Q: What does r²SCAN+D3(BJ) give for trigonal PtSSe3Ta (P3m1, no. 156)?
A: The unit cell volume is 129.8 Å³ and the number of atoms in the cell is 6.

Q: What does r2SCAN meta-GGA give for Zn4Sn3SiAs8 (C2)?
A: The unit cell volume is 780.0 Å³, the number of atoms in the cell is 32 and the volume per atom is 24.38 Å³.